Simulation summary

| formula | space group | system | method | theoretical band gap [eV] | experiment |
|---|---|---|---|---|---|
| wurtzite AlN | P6₃mc | - | GW (G0W0 from PBE) | 5.7 | band gap = 6.28 eV (wurtzite, 300 K) |
| 8H-SiC | P6₃mc | initialized in form 2 of P63mc | HSE06 | 2.7 | band gap = 2.86 eV (8H, indirect, exciton gap) |
| H4 K2 Mg1 | I4/mmm | - | HSE06 | 4.5 | - |
| ZnTe | F-43m | at 2 GPa | LDA | 1.5 | ZnTe (cubic, F-43m) at ambient pressure: band gap = 2.26 eV (300 K) |
| Ti₂CIn MAX phase | - | - | PBE | 0.0 | band gap = 0 eV (a metal, no gap) |
| RbLuSe2 | R-3m | +4.5% shear strain between [11-20] and [1-100] | LDA (VWN) | 1.7 | - |
| Bi1 I1 S1 | Pmmn | - | HSE06+D3 | 1.7 | Bi1 I1 S1 (Pnma): optical gap = 1.56 eV (light polarised E parallel to c) |
| Ga3 K2 | I4/mmm | - | HSE06 | 0.7 | - |